Computed values

r²SCAN run on cubic InCu2La [Fm-3m], (100) face, terminated by half a layer of Cu over LaIn finished: tensile surface stress averaged over directions = 1.5 N/m